Calculations on magnesium metavanadate (C2/m) ((001)-plane biaxial strain: +1.6%, cell clamped out of plane) with PET-MAD-S 1.6+D3(BJ) (machine-learned potential) yield a strain-induced change in total energy of 2.557 meV per atom and an average of the two in-plane principal stresses (tension taken as positive) of 1.990 GPa. With SCAN+rVV10, we obtain for CdI2-type hafnium(IV) selenide (+1% axial strain along [0001] at fixed cross-section) (remark: doubtful: the pseudopotential, basis or grid may have caused an error) a strain-induced change in total energy of -0.167 meV per atom and a uniaxial stress σ (positive in tension) of 0.282 GPa. Calculations on HfZr₂Pd₄As₄ (Pm) ([001] axis strained uniaxially by +0.75%) with PBEsol yield a strain-induced change in total energy of 0.538 meV per atom and a uniaxial stress σ (positive in tension) of 1.352 GPa. Calculations on L21 CrCo₂Al ((001) in-plane biaxial strain of +2%) with PET-OMat-S (machine-learned potential) yield a strain-induced change in total energy of 7.125 meV per atom and an average of the two in-plane principal stresses (tension taken as positive) of 5.015 GPa. With PET-MAD-S 1.6 (machine-learned potential), we obtain for Ge6Si3C (R3m) (+2.4% biaxial strain in the (0001) plane) a strain-induced change in total energy of 12.65 meV per atom and an average of the two in-plane principal stresses (tension taken as positive) of 4.049 GPa. With r2SCAN, we obtain for ordered Rb₂Al₂.₅In₀.₅ (Imm2) ((001) in-plane biaxial strain of -1%) a strain-induced change in total energy of 1.270 meV per atom and an average of the two in-plane principal stresses (tension taken as positive) of -0.611 GPa. Calculations on chalcopyrite-type CuPN₂ ([001] axis strained uniaxially by +1.6%) with PBEsol yield a strain-induced change in total energy of 1.628 meV per atom and a uniaxial stress σ (positive in tension) of 3.587 GPa. Calculations on ordered BaZnGe₀.₅Sn₀.₅ (P6̄m2) ([0001] axis strained uniaxially by +1.5%) with r2SCAN (remark: doubtful) yield a strain-induced change in total energy of 0.849 meV per atom. With LDA+SOC, we obtain for beta-mercury(II) sulfide ((001) in-plane biaxial strain of +3%) a strain-induced change in total energy of 5.789 meV per atom and an average of the two in-plane principal stresses (tension taken as positive) of 1.287 GPa. With CHGNet 0.3.0 (machine-learned potential), we obtain for HfTaPt₁₀ (C2/m) ((001) in-plane biaxial strain of -3%) a strain-induced change in total energy of 8.694 meV per atom and an average of the two in-plane principal stresses (tension taken as positive) of -3.133 GPa. With PET-MAD-S 1.6 (machine-learned potential), we obtain for Ca2LaNbO6 (P21/c) (-1% uniaxial strain along [001]) a strain-induced change in total energy of 0.571 meV per atom and a uniaxial stress σ (positive in tension) of -1.316 GPa. Calculations on K₂TlVSe₄ (I4̄2m) ([001] axis strained uniaxially by -2%) with PBEsol yield a strain-induced change in total energy of 2.157 meV per atom and a uniaxial stress σ (positive in tension) of -1.199 GPa. With PET-MAD-S 1.6 (machine-learned potential), we obtain for ordered Hg₀.₅Zn₀.₅Se₀.₇₅Te₀.₂₅ (Cm) ((001) in-plane biaxial strain of +1.2%) a strain-induced change in total energy of 1.517 meV per atom and an average of the two in-plane principal stresses (tension taken as positive) of 0.757 GPa. With MACE-MPA-0 (machine-learned potential), we obtain for Ga3Al2PSb4 (R3m) (-3.6% uniaxial strain along [11-20]) a strain-induced change in total energy of 8.228 meV per atom and a uniaxial stress σ (positive in tension) of -2.576 GPa. With PBEsol, we obtain for niobium monoarsenide (I4₁md) ((100) in-plane biaxial strain of +1.2%) a strain-induced change in total energy of 3.390 meV per atom and an average of the two in-plane principal stresses (tension taken as positive) of 2.752 GPa. Calculations on Ni₃SnN (Pm3̄m) ((111) in-plane biaxial strain of -1.5%) with HISS (remark: doubtful: the k-mesh, or the interpolation on it, may be too coarse) yield a strain-induced change in total energy of -3.415 meV per atom and an average of the two in-plane principal stresses (tension taken as positive) of -0.104 GPa. With Stillinger-Weber (force field), we obtain for zinc-blende ZnS (F4̄3m) ((111) in-plane biaxial strain of -1%) a strain-induced change in total energy of 1.392 meV per atom and an average of the two in-plane principal stresses (tension taken as positive) of -1.210 GPa. With PET-MAD-S 1.6 (machine-learned potential), we obtain for HP-clinoenstatite magnesium metasilicate ((100) in-plane biaxial strain of +1%) a strain-induced change in total energy of 1.499 meV per atom and an average of the two in-plane principal stresses (tension taken as positive) of 2.314 GPa. Calculations on cobalt digermanide (C2/m) ((001) in-plane biaxial strain of +1%) with SevenNet-0 (machine-learned potential) yield a strain-induced change in total energy of 0.821 meV per atom and an average of the two in-plane principal stresses (tension taken as positive) of 0.909 GPa. Calculations on Pb₃CdTe₄ (Pmmm) ((001) in-plane biaxial strain of +1%) with HSE06 yield a strain-induced change in total energy of 1.637 meV per atom and an average of the two in-plane principal stresses (tension taken as positive) of 0.793 GPa. Calculations on Cd2STe (P-4m2) (+1.2% uniaxial strain along [100]) with LDA yield a strain-induced change in total energy of 0.555 meV per atom and a uniaxial stress σ (positive in tension) of 0.578 GPa. With PBEsol, we obtain for ordered HgSe₀.₈Te₀.₂ (P3m1) ([0001] axis strained uniaxially by -1%) a strain-induced change in total energy of 0.566 meV per atom and a uniaxial stress σ (positive in tension) of -0.586 GPa. Calculations on 3R-indium(II) selenide (+3.38% [11̄00]/[112̄0] shear strain) with rVV10 yield a strain-induced change in total energy of 2.193 meV per atom and a shear stress component of 0.678 GPa. Calculations on Sr₂HfPtO₆ (C2/m) ((001) in-plane biaxial strain of +1.5%) with r2SCAN yield a strain-induced change in total energy of 4.661 meV per atom and an average of the two in-plane principal stresses (tension taken as positive) of 3.817 GPa.